First-principles data

r²SCAN gives cubic Cs2Hg3Sn2 (P-43m) a cell volume per atom of 42 Å3/atom.
r²SCAN predicts that orthorhombic Sn3Sb2Te3 (Amm2) has a theoretical energy band gap of 0.1 eV.